First-principles data

At the DFT (PBEsol) level, SnSiO₄ (P2) shows a cell volume of 251.8 Å³ and a number of atoms in the cell of 18. At the PET-OMAD-S+D3(BJ) (machine-learned potential) level, HgGa₄As₄Se (R3m) shows a volume of the unit cell (hexagonal axes) of 689.4 Å³, a number of formula units Z of 3 and a volume per atom of 22.98 Å³. According to DFT-LDA, AlNb4Mo5 (P4/mmm) has a unit cell volume (Z = 1) of 158.5 Å³. At the PET-OMAD-S (machine-learned potential) level, AgCuZnSiSe₄ (I4̄) shows a unit cell volume (16 atoms) of 353.7 Å³ and a volume per atom of 22.11 Å³.